DFT results

La2Pt3Ga2 (space group No. 63) / r2SCAN (remark: metallic, and in good metals electrons carry most of the heat) / bulk over shear modulus 5.31 / longitudinal sound speed 3.43 km/s / transverse sound speed 1.33 km/s / mean sound speed 1.51 km/s / Debye temperature 162 K / minimum lattice thermal conductivity 0.44 W/(m K)